First-principles data

CHGNet 0.3.0 (machine-learned potential) gives CrBi4Te7 (space group C2/m) a volume of the conventional unit cell (24 atoms) of 789.7 Å³.
PBEsol predicts that Cd2SSe (space group Pmn21) has a volume of the conventional unit cell of 211.7 Å³, a number of formula units Z of 2 and a volume per atom of 26.46 Å³.
vdW-DF-cx gives V2MnCo (space group P4/mmm) a volume of the conventional unit cell (Z = 1) of 46.53 Å³.
r2SCAN gives orthorhombic perovskite YGaO3 a volume of the conventional unit cell (Z = 4) of 219.8 Å³.
PBEsol predicts that Mn3Co3Pt2Ni2 (space group P4mm) has a volume of the conventional unit cell (Z = 1) of 122.3 Å³ and a volume per atom of 12.23 Å³.
rev-vdW-DF2 gives LaPdBi (space group F-43m) a volume of the conventional unit cell (12 atoms) of 329.3 Å³.
HSE12 predicts that SrZn3Ga (space group I4mm) has a volume of the conventional unit cell of 208.3 Å³, a number of formula units Z of 2 and a volume per atom of 20.83 Å³.
r2SCAN predicts that K5VO4F2 (space group Amm2) has a volume of the conventional unit cell of 451.4 Å³ and a number of atoms in the cell of 24.
r2SCAN predicts that ZrNb2As (space group Cmcm) has a volume of the conventional unit cell (16 atoms) of 298.1 Å³.
r2SCAN+U+rVV10 gives TlMnCl3 (space group Imma) a volume of the conventional unit cell of 494.4 Å³, a number of formula units Z of 4 and a volume per atom of 24.72 Å³.
HSE06 predicts that spinel MgAl2Se4 has a volume of the conventional unit cell of 1241 Å³ and a number of atoms in the cell of 56.
r2SCAN+rVV10 gives Ca2Mg3Al (space group R-3m) a volume of the conventional unit cell (hexagonal axes) of 468.0 Å³ and a number of atoms in the cell of 18.
PET-OMAD-S (machine-learned potential) gives ordered Hg0.5Zn0.5S (space group P2) a volume of the conventional unit cell (12 atoms) of 236.4 Å³.
PBE gives Al2Ga3P5 (space group I-4m2) a volume of the conventional unit cell (20 atoms) of 417.1 Å³ and a volume per atom of 20.85 Å³.
r2SCAN predicts that Nb2AgAuIn2 (space group Amm2) has a volume of the conventional unit cell (Z = 2) of 225.7 Å³.
SOGGA gives HfVW2 (space group F-43m) a volume of the conventional unit cell of 255.2 Å³ and a number of formula units Z of 4.
PBE+U predicts that KVW2O8 (space group Imma) has a volume of the conventional unit cell (Z = 4) of 610.6 Å³ and a volume per atom of 12.72 Å³.
PBE gives ScGaN2 (space group P3m1) a volume of the conventional unit cell of 105.4 Å³ and a number of atoms in the cell of 8.
PBE predicts that Mn4Co4Si3Sn (space group Pm) has a volume of the conventional unit cell of 154.4 Å³ and a number of formula units Z of 1.
LDA gives CaCo2O4 (space group Pnma) a volume of the conventional unit cell (28 atoms) of 247.6 Å³.
HSE06+D3 predicts that BiAu3(NO2)4(NO3)16 (space group P-1) has a volume of the conventional unit cell (Z = 1) of 1070 Å³.
CHGNet 0.3.0 (machine-learned potential) predicts that B1 YAs has a volume of the conventional unit cell of 198.0 Å³ and a number of atoms in the cell of 8.
r2SCAN+rVV10 gives MoS2 (space group R-3m) a volume of the conventional unit cell (hexagonal axes) of 161.5 Å³ and a number of atoms in the cell of 9.
PBEsol gives TeMoO6 (space group P4/mmm) (remark: doubtful) a volume of the conventional unit cell (8 atoms) of 108.7 Å³.
HSEsol+SOC gives YPb2 (space group Cmcm) a volume of the conventional unit cell of 327.1 Å³ and a number of formula units Z of 4.
BEEF-vdW predicts that HfNb2C3 (space group P-3m1) has a volume of the conventional unit cell of 70.02 Å³ and a number of formula units Z of 1.
r2SCAN predicts that Pd2Pt3 (space group R-3m) has a volume of the conventional unit cell (hexagonal axes) of 226.8 Å³, a number of atoms in the cell of 15 and a volume per atom of 15.12 Å³.
PET-MAD-S 1.6 (machine-learned potential) predicts that YPo (space group P6_3/mmc) has a volume of the conventional unit cell of 126.1 Å³ and a number of formula units Z of 2.
PBEsol predicts that TaW2NbC3 (space group Cm) has a volume of the conventional unit cell of 162.3 Å³ and a number of atoms in the cell of 14.
HSE06 gives Mg2Cd3Ge5P10 (space group I-4) a volume of the conventional unit cell (80 atoms) of 1782 Å³ and a volume per atom of 22.28 Å³.
r2SCAN+D3(BJ) gives Au4In (space group I4/m) a volume of the conventional unit cell (10 atoms) of 178.6 Å³ and a volume per atom of 17.86 Å³.
r2SCAN+rVV10 gives KPrGeSe4 (space group P2_1) a volume of the conventional unit cell of 408.4 Å³, a number of atoms in the cell of 14 and a volume per atom of 29.17 Å³.